{"formula": "KCrOsO6", "sg": "No. 149", "xc": "r2SCAN", "remark": "not the ground state", "unit cell volume [Å³]": 132.1, "number of formula units Z": 1}
{"formula": "GeSi4C", "sg": "No. 156", "xc": "PET-OMAD-S (machine-learned potential)", "unit cell volume [Å³]": 101.7, "number of atoms in the cell": 6, "volume per atom [Å³]": 16.95}
{"formula": "Ti7NbC4", "sg": "No. 160", "xc": "HSE06", "volume of the unit cell (hexagonal axes) [Å³]": 478.3, "number of formula units Z": 3}
{"formula": "Cd3Sn2Se2Te3", "sg": "No. 12", "xc": "r2SCAN", "unit cell volume [Å³]": 557.9, "number of formula units Z": 2, "volume per atom [Å³]": 27.89}
{"formula": "PdNiAs", "sg": "P-62m", "xc": "HSE12s", "cell volume [Å³]": 120.7, "number of formula units Z": 3}
{"formula": "Ti9W4Co", "sg": "P63/mmc", "xc": "r2SCAN", "unit cell volume (Z = 2) [Å³]": 472.1}
{"formula": "CuPt-type Ga2AsSb", "xc": "PET-MAD-S 1.6 (machine-learned potential)", "unit-cell volume (hexagonal axes, 12 atoms) [Å³]": 310.1}
{"formula": "Ir2Cu5Al8", "sg": "P4/mmm", "xc": "r2SCAN", "cell volume V [Å³]": 205.5, "number of atoms in the cell": 15}
{"formula": "YTlOSe", "sg": "No. 25", "xc": "PBEsol", "unit cell volume (4 atoms) [Å³]": 111.3}
{"formula": "InSb2", "sg": "No. 191", "xc": "r2SCAN+rVV10", "cell volume [Å³]": 82.56, "number of formula units Z": 1}
{"formula": "BaMnZnF6", "sg": "No. 149", "xc": "r2SCAN", "volume of the conventional unit cell (Z = 1) [Å³]": 144.1, "volume per atom [Å³]": 16.01}
{"formula": "Sb4S3Te3", "sg": "No. 12", "xc": "r2SCAN+D3(BJ)", "cell volume [Å³]": 583.8, "number of formula units Z": 2, "volume per atom [Å³]": 29.19}
{"formula": "LaPt5", "sg": "P6/mmm", "xc": "PBEsol", "unit cell volume (Z = 1) [Å³]": 109.5, "volume per atom [Å³]": 18.25}
{"formula": "Cu5Ag2", "sg": "No. 139", "xc": "r2SCAN", "unit cell volume (Z = 2) [Å³]": 184.0, "volume per atom [Å³]": 13.14}
{"formula": "omega-phase Ti", "xc": "EAM (force field)", "unit cell volume [Å³]": 54.32, "number of atoms in the cell": 3}
{"formula": "PbHfO2F2", "sg": "No. 160", "xc": "PBE", "conventional cell volume (hexagonal axes, 18 atoms) [Å³]": 256.9}
{"formula": "MnPt4", "sg": "No. 12", "xc": "r2SCAN", "cell volume V (20 atoms) [Å³]": 301.2}
{"formula": "Si2SbTe2Se", "sg": "No. 6", "xc": "r2SCAN+rVV10", "cell volume [Å³]": 323.6, "number of atoms in the cell": 12}
{"formula": "Zr4RuAu", "sg": "No. 123", "xc": "rMS-RPBEl", "unit-cell volume [Å³]": 120.4, "number of atoms in the cell": 6, "volume per atom [Å³]": 20.07}
{"formula": "NbWIr6", "sg": "P-6m2", "xc": "rMS-RPBEl", "unit cell volume [Å³]": 115.6, "number of atoms in the cell": 8}
{"formula": "SrScIr4", "sg": "No. 216", "xc": "HISS", "volume of the unit cell [Å³]": 419.0, "number of atoms in the cell": 24}
{"formula": "RbBi2F7", "sg": "C2", "xc": "r2SCAN", "conventional cell volume [Å³]": 348.4, "number of formula units Z": 2, "volume per atom [Å³]": 17.42}
{"formula": "Gd3GaC", "sg": "No. 221", "xc": "HSE06", "unit cell volume (Z = 1) [Å³]": 119.7}
{"formula": "AlGeP", "sg": "No. 156", "xc": "PET-MAD-S 1.6 (machine-learned potential)", "cell volume [Å³]": 128.3, "number of formula units Z": 2}
{"formula": "CuN2F2", "sg": "No. 12", "xc": "r2SCAN+rVV10", "unit-cell volume [Å³]": 137.0, "number of formula units Z": 2}
{"formula": "In4Sn3", "sg": "No. 166", "xc": "r2SCAN", "cell volume (hexagonal axes, 21 atoms) [Å³]": 601.2, "volume per atom [Å³]": 28.63}
{"formula": "Sr2La4Cu4O13", "sg": "Cmmm", "xc": "r2SCAN", "unit cell volume (46 atoms) [Å³]": 598.0}
{"formula": "SrMgCu2Si2", "sg": "No. 164", "xc": "HSE06", "conventional cell volume [Å³]": 111.0, "number of atoms in the cell": 6}
{"formula": "LaZr9O20", "sg": "No. 1", "xc": "r2SCAN", "conventional cell volume (Z = 1) [Å³]": 355.8, "volume per atom [Å³]": 11.86}
{"formula": "W4MoC5", "sg": "P-6m2", "xc": "PBEsol", "conventional cell volume [Å³]": 102.6, "number of atoms in the cell": 10}
{"formula": "RbHgBr3", "sg": "No. 221", "xc": "r2SCAN", "unit cell volume [Å³]": 173.5, "number of atoms in the cell": 5, "volume per atom [Å³]": 34.69}
{"formula": "Nb5CrC3N3", "sg": "No. 156", "xc": "PBEsol", "volume of the unit cell [Å³]": 125.8, "number of atoms in the cell": 12}